Simulation summary

Crystal & Symmetry & Theory & Result \\
\hline
IrLi$_2$Cl$_6$ & No. 58 & r²SCAN & magnetic moment at the Ir site 0.53 Bohr magnetons \\
Ti$_{3}$NbCo & C2/m, no. 12 & r²SCAN & magnetic moment at the Nb site -0.03 Bohr magnetons; magnetic moment at the Co site 1.30 Bohr magnetons \\
LiEuVF6 & C2/c & r2SCAN+U & magnetic moment at the Eu site 6.44 Bohr magnetons; magnetic moment at the V site 1.82 Bohr magnetons \\
Ce$_{2}$CuO$_{2}$Se$_{2}$ & P4$_{2}$/nmc, no. 137 & r²SCAN & magnetic moment at the Ce site 0.56 Bohr magnetons; magnetic moment at the Cu site -0.06 Bohr magnetons; magnetic moment at the O site -0.03 Bohr magnetons; magnetic moment at the Se site -0.04 Bohr magnetons \\
Sc$_{4}$FeAu$_{3}$ & P4/mmm, no. 123 & r²SCAN & magnetic moment at the Fe site 2.41 Bohr magnetons \\
MnSbO$_{4}$ & I4$_{1}$md, no. 109 & r2SCAN+U & magnetic moment at the Mn site 3.40 Bohr magnetons \\
Sc$_{2}$CrF$_{8}$ & C2/m, no. 12 & r2SCAN+U & magnetic moment at the Cr site 3.08 Bohr magnetons \\
Co$_{2}$Fe$_{3}$P$_{6}$TeO$_{24}$ & P1, no. 1 & r2SCAN+U & magnetic moment at the Te site 0.12 Bohr magnetons \\
Mg2CrWO6 & P21/c & r2SCAN+U & magnetic moment at the Cr site 2.48 Bohr magnetons; magnetic moment at the W site 0.46 Bohr magnetons \\
Fe$_{3}$Sn & Pmmn, no. 59 & r²SCAN & magnetic moment at the Sn site -0.08 Bohr magnetons \\
Sc2Mn3Fe & Cmcm & r²SCAN & magnetic moment at the Sc site -0.46 Bohr magnetons; magnetic moment at the Fe site 2.40 Bohr magnetons \\
Heusler Co$_{2}$FeIn & Fm-3m, no. 225 & r²SCAN & magnetic moment at the Co site 1.47 Bohr magnetons; magnetic moment at the Fe site 3.06 Bohr magnetons; magnetic moment at the In site -0.06 Bohr magnetons \\
FePt2 & Immm & r²SCAN & magnetic moment at the Fe site 3.38 Bohr magnetons; magnetic moment at the Pt site 0.33 Bohr magnetons \\
Bi$_{3}$MnSe$_{6}$ & R3, no. 146 & r2SCAN+rVV10 & magnetic moment at the Mn site 3.97 Bohr magnetons \\
RbPuTiBr$_{6}$ & Cc, no. 9 & r2SCAN+U+rVV10 & magnetic moment at the Pu site 4.85 Bohr magnetons; magnetic moment at the Ti site 1.60 Bohr magnetons \\
Cs$_{3}$MnO$_{4}$ & Imm2, no. 44 & r2SCAN+U & magnetic moment at the Mn site 1.56 Bohr magnetons \\
TiMnPt$_{2}$ & P4/mmm, no. 123 & r²SCAN & magnetic moment at the Ti site -0.79 Bohr magnetons; magnetic moment at the Mn site 3.65 Bohr magnetons; magnetic moment at the Pt site 0.13 Bohr magnetons \\
RbNpVBr6 & P-31c & r2SCAN+U & magnetic moment at the Np site 3.78 Bohr magnetons; magnetic moment at the V site 2.61 Bohr magnetons \\
CrTi$_{2}$V$_{3}$(PO$_{4}$)$_{6}$ & P1, no. 1 & r2SCAN+U & magnetic moment at the Cr site 2.37 Bohr magnetons \\
Na$_{3}$CeSc$_{2}$S$_{6}$ & C2/m, no. 12 & r²SCAN & magnetic moment at the Ce site 0.98 Bohr magnetons \\
BaHgNiF$_{6}$ & P-31c, no. 163 & r2SCAN+U & magnetic moment at the Ni site 1.75 Bohr magnetons \\
Fe$_{6}$Ga$_{2}$N & P4/mmm, no. 123 & r²SCAN & magnetic moment at the Ga site -0.04 Bohr magnetons; magnetic moment at the N site -0.04 Bohr magnetons \\
Ca3Ni2Zn2Sb4 & P-3m1 & r²SCAN & magnetic moment at the Ni site 0.30 Bohr magnetons \\
CoNi3Cu2 & P-3m1 & r²SCAN & magnetic moment at the Co site 2.06 Bohr magnetons; magnetic moment at the Ni site 0.70 Bohr magnetons \\
Rb$_{3}$Ag$_{2}$FeCl$_{9}$ & P-3m1, no. 164 & r2SCAN+U+rVV10 & magnetic moment at the Ag site -0.16 Bohr magnetons; magnetic moment at the Fe site 3.97 Bohr magnetons \\
Ti2MoSb & P4/mmm & r²SCAN & magnetic moment at the Ti site 0.12 Bohr magnetons; magnetic moment at the Mo site -0.04 Bohr magnetons \\
Hf$_{2}$MoO$_{6}$ & P-1, no. 2 & r2SCAN+U & magnetic moment at the Mo site 1.15 Bohr magnetons \\
Ag$_{2}$IrF$_{8}$ & C2/m, no. 12 & r2SCAN+rVV10 & magnetic moment at the Ag site 0.37 Bohr magnetons; magnetic moment at the Ir site 0.83 Bohr magnetons \\
CaFe$_{2}$Ga & Pmma, no. 51 & r²SCAN & magnetic moment at the Ca site -0.09 Bohr magnetons; magnetic moment at the Ga site -0.09 Bohr magnetons \\
Tl4WF6 & P4/mnc & r2SCAN+U & magnetic moment at the W site 1.49 Bohr magnetons \\
CrNiP & Pnma, no. 62 & r²SCAN & magnetic moment at the Cr site 2.83 Bohr magnetons; magnetic moment at the Ni site 0.07 Bohr magnetons; magnetic moment at the P site -0.12 Bohr magnetons \\
BaVF$_{6}$ & C2/m, no. 12 & r2SCAN+U & magnetic moment at the V site 0.78 Bohr magnetons \\